ZrSe₃ (space group P2₁/m) / an optimally tuned hybrid (PBE-based) / tuned short-range exact-exchange mixing parameter 26.6 % / spread of the Wannier function used for tuning 2.76 Å²